Simulation summary

formula  space group  theory  remark  magnetic moment [μB/formula unit]
monoclinic K₂EuGeSe₅  P2₁/c, no. 14  r²SCAN  -  7.00
rhombohedral Be₄Al₄C₅  R3m, no. 160  PBE  -  0.00
La2AlP3  Pnma  HSE06  -  0.00
tetragonal NpPt₂GeSi  P4/nmm, no. 129  r²SCAN  -  0.00
tetragonal MnPt₃  P4/mmm, no. 123  PBEsol  -  0.00
trigonal Cd₂PbAs₂  P3̄m1, no. 164  r²SCAN+rVV10  -  0.00
tetragonal CrPt₄  I4/m, no. 87  HSE06  another spin order may be lower  2.97
α-CrPO₄  -  r²SCAN+U  -  0.00
monoclinic Mn₃Cd₁₁  C2/m, no. 12  LDA  another spin order may be lower  10.41
tetragonal ScZrIr₂  P4/mmm, no. 123  HSEsol  -  0.00
pseudobrookite Sc₂TiO₅  -  r²SCAN+rVV10  -  0.00
TiTaFeIr  F-43m  BLYP  -  1.54